1. Ag₅Sr (F4̄3m), Na dopant on a Sr site (NaSr), 1-in-4 replacement: SevenNet-0 (machine-learned potential) ΔE_sub 0.9 eV
2. SSe₂Zn₃ (I4̄m2), +2.4% biaxial strain parallel to (001): mTASK calculated band-gap energy 3.2 eV
3. InAlN2 (I-42d): r2SCAN In-site Vzz 5.00 ×10²¹ V/m², In-site field-gradient asymmetry parameter 0.00, size of the In NMR quadrupolar coupling CQ 93.3 MHz, maximum indium nuclear quadrupole resonance (NQR) frequency 15.6 MHz, Al-site Vzz -0.60 ×10²¹ V/m², Al-site field-gradient asymmetry parameter 0.00
4. Al₃In₂LiS₈ (R3m): r2SCAN+rVV10 net magnetization 0.0 μ_B/atom
5. pekovite (B₂O₈Si₂Sr), hole carriers: HSE06+SOC (remark: The holes are so heavy that they may hop rather than move in bands, which the calculation assumes) S at carrier concentration 1e+18 cm⁻³ and T = 900 K 875 uV/K, S at carrier concentration 1e+19 cm⁻³ and T = 900 K 677 uV/K, S at carrier concentration 1e+20 cm⁻³ and T = 900 K 478 uV/K, S at carrier concentration 1e+21 cm⁻³ and T = 900 K 278 uV/K
6. Cmc21 BaZnF4(010) on I-42d SiO2(100): r2SCAN+rVV10 with HSE06 band edges valence band offset ΔEv (positive if lower in SiO₂) 0.743 eV, conduction band offset ΔEc (positive if lower in SiO₂) 0.0823 eV
7. B₂₄Ca₃Y (Cmmm): r2SCAN ⟨q_Bader⟩(Ca) 1.55 e, ⟨q_Bader⟩(Y) 2.02 e, ⟨q_Bader⟩(B) -0.28 e
8. Mn2CuSb3 (P-4m2): r2SCAN maximum ρλ over the transport axes 20.9 ×10⁻¹⁶ Ω m²